r2SCAN+rVV10 and r2SCAN gives SrAl2Te4 (P4/nbm) an αe of 0.742, a binding energy of the electron polaron of 18 meV, a polaron-renormalized electron effective mass of 0.33 m_e and a mean polar LO phonon energy of 23 meV.
MGGAC predicts that TiNi3Cu2 (P4/mmm) has a calculated bandgap energy of 0.00 eV.
r²SCAN predicts that Sr2MgFeO6 (Fm-3m) has a mean-field critical temperature of 171 K, a Weiss temperature of 171 K and a magnon band width of 26 meV.
r2SCAN+SOC gives CB electrons in CdI2-type MgI2 a Seebeck coefficient (1e+18 cm⁻³ doping, 600 K) of -668 μV K⁻¹, a Seebeck coefficient (1e+19 cm⁻³ doping, 600 K) of -470 μV K⁻¹, a Seebeck coefficient (1e+20 cm⁻³ doping, 600 K) of -274 μV K⁻¹ and a Seebeck coefficient (1e+21 cm⁻³ doping, 600 K) of -97 μV K⁻¹.
HSE predicts that W4V2CN5 (P3m1) (at the lattice parameters of Nb4V2CN5) has an average DOS within approximately ±0.4 eV of the Fermi level of 0.464 states/eV per atom.
r²SCAN predicts that ordered LiMg0.5Hg0.5F4 (Cmmm) has a conduction-band effective mass of 5.80 m_e.
r²SCAN predicts that TlErCr2O8 (P-3m1) has a conduction-band effective mass of 2.10 m_e.
r2SCAN+rVV10 gives Zn3Al2Te6 (R3) a calculated bandgap energy of 2.16 eV.
r²SCAN predicts that the (110) surface of Sc3ZrO (Cm) (a half layer of Sc termination above O) has an E_vac − EF of 3.11 eV.
r²SCAN predicts that SrRhPb (C2/m) has a calculated bandgap energy of 0.00 eV.
r2SCAN+U gives RaMnOsO6 (C2) a ΔEf of -1.93 eV/atom.
HSE predicts that the (100) surface of ordered Hg0.5Cd0.5O (C2/m) (O termination above HgCd, from the bulk band edges) has a surface ionization energy of 6.63 eV.